amorphous Al–Si–O (25 at.% Al, 12.5 at.% Si and 62.5 at.% O), vacant O site by HSE06 (remark: this method missed its lab check; a learned potential made the glass; HSE06 spreads holes too much in silica) => standard deviation of the vertical +1 → +2 trap level above the valence band edge, taken over sites 1.05 eV, standard deviation of the vertical +1 → 0 trap level above the valence band edge, taken over sites 0.63 eV, standard deviation of the vertical -1 → 0 trap level above the valence band edge, taken over sites 0.80 eV, standard deviation of the vertical -2 → -1 trap level above the valence band edge, taken over sites 0.65 eV
amorphous La–Al–O (20 at.% La, 20 at.% Al and 60 at.% O), Na interstitial by HSE06 (remark: this method missed its lab check; a learned potential made the glass; only 2 of 6 sites gave a value) => standard deviation of the vertical 0 → +1 trap level above the valence band edge, taken over sites 0.03 eV
amorphous Nb2O5, Ta on Nb's site by HSE06 (remark: this method missed its lab check; a learned potential made the glass) => standard deviation of the vertical +1 → 0 trap level above the valence band edge, taken over sites 0.32 eV
amorphous Sr–Ti–O (20 at.% Sr, 20 at.% Ti and 60 at.% O), vacant Sr site by HSE06 (remark: this method missed its lab check; a learned potential made the glass) => standard deviation of the vertical -1 → -2 trap level above the valence band edge, taken over sites 0.09 eV
amorphous Al–O (40 at.% Al and 60 at.% O), Os-for-Al substitution by HSE06 (remark: this method missed its lab check; a learned potential made the glass) => standard deviation of the vertical +3 → +2 trap level above the valence band edge, taken over sites 0.44 eV, standard deviation of the vertical +2 → +1 trap level above the valence band edge, taken over sites 0.31 eV, standard deviation of the vertical +1 → +2 trap level above the valence band edge, taken over sites 0.34 eV, standard deviation of the vertical +1 → 0 trap level above the valence band edge, taken over sites 0.19 eV, standard deviation of the vertical 0 → +1 trap level above the valence band edge, taken over sites 0.42 eV, standard deviation of the vertical -1 → 0 trap level above the valence band edge, taken over sites 0.55 eV
amorphous Te–O (33.3 at.% Te and 66.7 at.% O), W-for-Te substitution by HSE06 (remark: this method missed its lab check; a learned potential made the glass; only 3 of 6 sites gave a value) => standard deviation of the vertical +2 → +1 trap level above the valence band edge, taken over sites 0.20 eV